Calculated properties

| Crystal | Space group | Case | Theory | Remark | Result |
|---|---|---|---|---|---|
| tetragonal ordered In₀.₂Ga₀.₄Al₀.₄P | #119 | keeping the InGa₂Al₂As₅ lattice | HSE06 hybrid DFT | - | theoretical minimum direct band gap 1.813 eV |
| Mg3Zn2Se5 | R-3m | - | DFT (PBEsol) | - | frequency of the lowest Γ-point optical mode (negative values denote imaginary frequencies) 44.73 cm^-1 |
| tetragonal ordered Ga₀.₂Al₀.₈N | #82 | uniaxial strain ε = +2% along [110] | G0W0+BSE | - | n_BSE(589 nm) 2.258 |
| BaSr2AlO4F | I4/mcm | - | r2SCAN meta-GGA | - | average on-site IFC (Ba) 104 N/m; average on-site IFC (Sr) 134 N/m; average on-site IFC (Al) 441 N/m; average on-site IFC (O) 171 N/m; average on-site IFC (F) 75 N/m |
| tetragonal AsCeNiO | #129 | - | r2SCAN meta-GGA | - | density of states at the Fermi level 0.90 per eV per atom |
| cubic intermetallic Y₁₂MgCo₆ | #204 | - | r2SCAN meta-GGA | - | interstitial electron count per f.u. 1.28 |
| tetragonal ordered CuIn₀.₅Al₀.₅Se₂ | #121 | - | r2SCAN + SOC | The undoped crystal's own electrons and holes change the coefficient by 10 μV/K or more up to 10¹⁹ per cm³ at 600 K and up to 10¹⁹ at 900 K, and the second set's often at heavier doping and lower temperature too. Those values, of which some even have their sign reversed, hang on the gap, and on giving electrons and holes the same relaxation time. r2SCAN usually makes a gap too narrow. HSE06 gives these bands a gap of 1.14 eV | Seebeck coefficient at zero doping and 300 K with 1/τ(E) ∝ DOS(E) -661 μV K⁻¹; Seebeck coefficient at zero doping and 600 K with 1/τ(E) ∝ DOS(E) -311 μV K⁻¹; Seebeck coefficient at zero doping and 900 K with 1/τ(E) ∝ DOS(E) -196 μV K⁻¹ |
| trigonal scandium platinum gold germanide Sc₂PtAuGe₂ | #156 | - | r2SCAN meta-GGA | - | high-energy cut-off of the phonon spectrum 33 meV |
| YWN3 | Pmc21 | - | HSE06 hybrid DFT | - | theoretical minimum direct band gap 2.99 eV; theoretical band-gap energy (incl. SOC) 2.32 eV; theoretical smallest direct gap including spin–orbit coupling (SOC) 2.94 eV |
| hexagonal sodium calcium yttrium hydride NaCaYH₆ | #174 | - | r2SCAN meta-GGA | - | second-order elastic constant C11 89.2 GPa; second-order elastic constant C12 25.2 GPa; second-order elastic constant C13 21.9 GPa; second-order elastic constant C33 132 GPa; second-order elastic constant C44 39.4 GPa |
| orthorhombic Cu₂HgSSe₃Sn | #39 | - | PET-OMat-S (machine-learned potential) | - | ΔEf -0.25 eV per atom |
| monoclinic Hf₄Ni₂PdPtSi₄ | #6 | - | HSE06 hybrid DFT | - | theoretical electronic band gap 0.86 eV |
| monoclinic potassium dysprosium holmium selenide K₂DyHoSe₄ | #10 | - | r2SCAN+rVV10 | - | valence-band separation Ev1 − Ev2 0.00 eV |
| trigonal Br₈CsGe₂V | #147 | - | r2SCAN+U+rVV10 | - | E_hull 54 meV/atom; crystal density 4.32 g/cm^3 |
| rhombohedral lanthanum oxide La₂O₃ | #167 | - | r2SCAN meta-GGA | - | nearest-neighbour bond length d(La–O) 2.40 Å |
| YTeO3(NO3) | Cmce | electrons | r2SCAN + SOC | The electrons are so heavy that they may hop rather than move in bands, which the calculation assumes | 600 K Seebeck coefficient when doped to 1e+18 carriers per cubic centimeter -792 μV K⁻¹; 600 K Seebeck coefficient when doped to 1e+19 carriers per cubic centimeter -594 μV K⁻¹; 600 K Seebeck coefficient when doped to 1e+20 carriers per cubic centimeter -396 μV K⁻¹; 600 K Seebeck coefficient when doped to 1e+21 carriers per cubic centimeter -196 μV K⁻¹ |
| trigonal cesium sodium technetium iodide CsNaTcI₆ | #149 | - | r2SCAN+rVV10 | - | E_hull 101 meV/atom; cohesive energy (E_coh) 2.71 eV per atom; crystal density 4.02 g/cm^3; DFT+SOC formation energy -0.775 eV per atom |
| tetragonal intermetallic CaAuAl₃ | #107 | - | r2SCAN meta-GGA | - | compression modulus 79 GPa |
| orthorhombic potassium lithium gallium arsenide K₂LiGaAs₂(110) | #64 | 4.8 Å thick layer | MACE-MPA-0 (machine-learned potential) | - | surface energy γ 0.38 J/m2 |
| cubic iridium silicide Ir₂Si | #225 | - | MS-B86bl | - | ΔEf -0.40 eV per atom |
| orthorhombic scandium copper silicide ScCuSi | #62 | - | r2SCAN meta-GGA | - | second-order elastic constant C11 215 GPa; second-order elastic constant C12 62.8 GPa; second-order elastic constant C13 57.8 GPa; second-order elastic constant C22 202 GPa; second-order elastic constant C23 121 GPa; second-order elastic constant C33 193 GPa |
| Cu2CdSiSe4 | Pmn21 | - | r2SCAN meta-GGA | - | phononic thermal conductivity κph parallel to the crystallographic a axis at room temperature from the BTE at the r2SCAN level 3.11 W/m-K; BTE-calculated b-direction phonon thermal conductivity κph at room temperature in r2SCAN 2.21 W/m-K; lattice thermal conductivity along the c axis at room temperature (BTE, r2SCAN) 3.25 W/m-K; Λ50 at room temperature (phonon BTE, r2SCAN) 140.5 nm; isotope-pure κph at room temperature, averaged over directions (BTE, r2SCAN) 2.88 W/m-K; four-phonon (4ph) share of scattering among the phonons responsible for heat transport at room temperature from the Peierls–Boltzmann equation in r2SCAN 14.3 % |
| monoclinic thallium chromium uranium sulfide Tl₂CrU₂S₆ | #12 | - | r2SCAN+rVV10 | - | avg. Bader vol. (Tl) 31.1 Å3; avg. Bader vol. (Cr) 10.5 Å3; avg. Bader vol. (U) 20.1 Å3; avg. Bader vol. (S) 28.4 Å3 |
| monoclinic titanium cobalt nitride Ti₆Co₂N | #14 | - | r2SCAN meta-GGA | - | theoretical electronic band gap 0.00 eV |
| monoclinic intermetallic VMoPd₁₀ | #12 | - | PET-OMat-S (machine-learned potential) | without LO-TO splitting | highest optical phonon frequency at Γ 226 cm^-1 |
| orthorhombic intermetallic Co₂Cu | #71 | - | DFT (PBEsol) | - | phonon contribution to the resistivity at room temperature along the best-conducting axis 2.47 μΩ·cm; mean current spin polarization ⟨P⟩ (e-ph scattering only) 92 %; magnitude of the average transport spin polarization (electron–phonon scattering only) 92 %; max. current spin polarization P_max over all directions (e–ph scattering only) 93 % |
| tetragonal intermetallic PtNi₃ | #139 | - | HSE06 hybrid DFT | doubtful: the reference from which the result counts may be unsound | ΔEf -0.24 eV per atom |
| orthorhombic intermetallic Rh₂In₃ | #71 | - | r2SCAN meta-GGA | - | maximum ρλ over the transport axes 19.7 ×10⁻¹⁶ Ω m² |
| Ta4RuCo | I422 | - | optB88-vdW | - | V/N 16.4 Å³/atom |
| triclinic AgBaO₈Se₂ | #2 | - | r2SCAN meta-GGA | - | bulk-to-shear modulus ratio 2.22; longitudinal acoustic velocity 3.87 km s⁻¹; shear-wave speed cs 2.05 km s⁻¹; average sound velocity 2.30 km s⁻¹; Debye temp. 279 K; κL,min 0.74 W/m-K |
| hexagonal ordered BaAgSb₀.₅P₀.₅ | #187 | T = 300 K | r2SCAN+rVV10 | These force constants put the top of the spectrum at 240 cm⁻¹, where frozen waves give 228, so the fit is doubtful | κL,a 2.0 W/m-K; κph ∥ b 2.0 W/m-K; c-axis lattice thermal conductivity 1.7 W/m-K |
| orthorhombic intermetallic Co₃Cu | #59 | - | r2SCAN meta-GGA | doubtful: it includes the strain energy of another functional's geometry | ΔEf 0.08 eV per atom |